Computed values

[DFT-r2SCAN] CoNi2ZnN (P4/mmm): normalized volume derivative of the magnetic moment, (V/M)(dM/dV) = 1.25, bulk modulus B = 209 GPa
[r2SCAN+rVV10] CsCl-type potassium iodide: B/G ratio = 1.89, longitudinal wave velocity = 2.79 km s⁻¹, shear-wave speed cs = 1.55 km s⁻¹, average speed of sound = 1.73 km s⁻¹, Debye characteristic temperature = 153 K, theoretical minimum κL = 0.29 W m-1 K-1 [measured: KI (Fm-3m): Debye temperature = 132 K (limit as T approaches 0 K); KI (rock salt, Fm-3m): longitudinal speed of sound = 2.54 km/s (single crystal, 298 K, Hill average of single-crystal constants, ultrasonic pulse), transverse speed of sound = 1.387 km/s (single crystal, 298 K, Hill average of single-crystal constants, ultrasonic pulse)]
[DFT-r2SCAN] CaAu₂Ga₅ (Immm, orthorhombic): Drude plasma energy ħΩ_p = 5.33 eV, √⟨v_F²⟩ = 7.85 ×10⁵ m/s, interconnect figure of merit ρλ = 14.6 ×10⁻¹⁶ Ω m², smallest principal plasma frequency = 4.76 eV, maximum plasma frequency = 6.01 eV, product of resistivity and electron mean free path along the most favourable axis = 11.8 ×10⁻¹⁶ Ω m²
[HSEsol] zincite (zinc monoxide) (remark: of the electrons alone, at long wavelengths): RI = 1.94, Δn = 0.0150 [measured: refractive index = 2.01 (average index), size of the birefringence = 0.016 (zincite, at 589 nm, natural crystal, 99.63% ZnO)]
[optB88-vdW] Ge2BiInTe5 (P3m1), neutral Te vacancy (site 4 of 5), 36-atom cell: density of states N(E) averaged over approximately EF ± 0.4 eV = 0.314 states/eV per atom
[optB86b-vdW] Ta2Nb2CN (P3m1), +1% biaxial strain in the (0001) plane: calculated electronic band gap = 0.00 eV
[DFT-r2SCAN] TiFe₂Pt (P4/mmm, tetragonal), (100) surface plane, terminated by TiFe over FePt and, on the other side, terminated by FePt over TiFe: averaged surface energy E_surf = 2.42 J/m^2, mean surface stress (fxx + fyy)/2 (tension positive) = 2.3 N/m
[DFT-r2SCAN] Ca₃Au₄Zn₂ (C2/m, monoclinic): hyperbolic bandwidth = 0.00 eV, mean imaginary dielectric constant ε₂ due to interband transitions at wavelengths of 800 to 2500 nm = 29
[DFT-r2SCAN] Ba₈CaB₆N₁₂ (Pm3̄m, cubic): Ba 5p electron count per atom (filled states) = 6.0, VBM-referenced center of mass of the occupied Ba 5p partial DOS = -11.85 eV, B 2p electron count per atom (filled states) = 1.6, VBM-referenced center of mass of the occupied B 2p partial DOS = -2.91 eV, N 2p electron count per atom (filled states) = 4.5, VBM-referenced center of mass of the occupied N 2p partial DOS = -2.14 eV
[r2SCAN+rVV10 shifted to the HSE06 gap] K(NH₃)₂Cl (C2/c, monoclinic): energy at which direct absorption first reaches 1 per micrometre = 6.07 eV, calculated absorption onset energy minus bandgap = 0.08 eV, energy at which direct absorption first reaches 10 per micrometre = 6.89 eV, direct optical absorption coefficient α at λ = 589 nm = 0.00 per μm, ideal solar cell efficiency η (thickness L = 0.5 μm, direct absorption) = 0.0 %
[DFT-r2SCAN] K₂BaMnV₂O₈ (P3̄m1, trigonal), neutral vacant K site, 28-atom cell: net spin magnetization integrated over the cell = 9 μ_B, maximum site-projected spin moment = 4.259 μ_B
[DFT-r2SCAN] ThRu₂B₂ (Fddd, orthorhombic): Re(ε) at 633 nm = 9.0, imaginary dielectric function ε2(633 nm) = 26